Task: estimate the LDA result for Fe1 Ni3 (Pmmm, orthorhombic).
Answer: total spin moment 4.18 μB/formula unit

Task: estimate the BLYP result for Al5 Co2 (P63/mmc, hexagonal).
Answer: total spin moment 0.00 μB/formula unit

Task: estimate the GGA-PBEsol result for B1 N1 Zr4 (Imma, orthorhombic).
Answer: total spin moment 0.00 μB/formula unit

Q: What does r2SCAN+rVV10 give for La1 O11 Ta3 Zr1 (P6322, hexagonal)?
A: The total spin moment is 0.00 μB/formula unit.

Q: What does r2SCAN+rVV10 give for Fe2 Pd7 (Fmmm, orthorhombic)?
A: The total spin moment is 9.14 μB/formula unit.

Task: estimate the r²SCAN result for Ca1 F4 O4 Te1 Y4 (P4/mmm, tetragonal).
Answer: total spin moment 0.00 μB/formula unit

Q: What does GGA-PBEsol give for Cr1 Pb1 Si1 (C2, monoclinic) (remark: another spin order may be lower)?
A: The total spin moment is 2.01 μB/formula unit.

Q: What does HSE06+D3 give for Br3 H1 Si1 (P63, hexagonal)?
A: The total spin moment is 0.00 μB/formula unit.

Q: What does r²SCAN give for TiTaAl2 (I4/mmm)?
A: The total spin moment is 0.00 μB/formula unit.

Q: What does MVS give for Ti3IrCo2 (P4/mmm)?
A: The total spin moment is 2.61 μB/formula unit.

Task: estimate the r²SCAN result for Au1 Cr1 Mg2 (C2/m, monoclinic).
Answer: total spin moment 0.00 μB/formula unit

Task: estimate the r²SCAN result for MnAu5 (P-62m) (remark: other calculations of this phase find no net moment).
Answer: total spin moment 4.51 μB/formula unit

Q: What does vdW-DF-cx give for Cu1 Fe6 Pt1 (P4/mmm, tetragonal) (remark: another spin order may be lower)?
A: The total spin moment is 15.18 μB/formula unit.

Q: What does r2SCAN+rVV10 give for monoclinic rubidium tantalate?
A: The total spin moment is 0.00 μB/formula unit.

Task: estimate the r²SCAN result for Fe1 Pd2 Sc3 (P4/mmm, tetragonal).
Answer: total spin moment 1.21 μB/formula unit

Task: estimate the r²SCAN result for hexagonal Ni3Sn.
Answer: total spin moment 0.00 μB/formula unit

Q: What does HSEsol give for Al1 Cu1 Se1 Te1 (Cc, monoclinic)?
A: The total spin moment is 0.00 μB/formula unit.

Q: What does HSE12s give for cesium hexafluoroosmate(V) (R-3m, rhombohedral) (remark: other calculations of this phase find no net moment)?
A: The total spin moment is 3.00 μB/formula unit.

Task: estimate the r²SCAN result for Cu2Mg3S4 (R-3m).
Answer: total spin moment 0.00 μB/formula unit

Task: estimate the r²SCAN result for Cd1 Mn1 O2 (R-3m, rhombohedral) (remark: other calculations of this phase find no net moment).
Answer: total spin moment 5.00 μB/formula unit

Task: estimate the GGA-PBEsol result for Au3 Co1 Cu4 Ru1 (Imm2, orthorhombic) (remark: another spin order may be lower).
Answer: total spin moment 3.2 μB/formula unit

Q: What does r²SCAN give for Cs1 Hf1 O3 Rb1 (P21/m, monoclinic)?
A: The total spin moment is 0.00 μB/formula unit.

Task: estimate the r²SCAN result for Ca3 N1 (R-3c, rhombohedral).
Answer: total spin moment 0.00 μB/formula unit

Q: What does r²SCAN give for C1 Mo1 Tc6 (P3m1, trigonal)?
A: The total spin moment is 0.00 μB/formula unit.

Q: What does r2SCAN+rVV10 give for Sr4N2Cl5 (Immm)?
A: The total spin moment is 0.00 μB/formula unit.

Task: estimate the r2SCAN+D4 result for Bi1 I1 Pt1 (P3m1, trigonal).
Answer: total spin moment 0.00 μB/formula unit

Q: What does r2SCAN+rVV10 give for Se2 Sn1 Sr1 (Fd-3m, cubic)?
A: The total spin moment is 0.00 μB/formula unit.

Task: estimate the r2SCAN+rVV10 result for I1 Sb1 Y1 (C2/m, monoclinic).
Answer: total spin moment 0.00 μB/formula unit

Q: What does r²SCAN give for Sr2AgN (Cmcm)?
A: The total spin moment is 0.00 μB/formula unit.

Q: What does r2SCAN+rVV10 give for As4 Ba2 Cd2 U1 (C2/m, monoclinic)?
A: The total spin moment is 0.00 μB/formula unit.

Q: What does r²SCAN give for Ba3Cr2S6 (R-3c)?
A: The total spin moment is 0.00 μB/formula unit.

Q: What does r2SCAN+U give for Ni24 O30 V1 Zn5 (C2/m, monoclinic)?
A: The total spin moment is 3.0 μB/formula unit.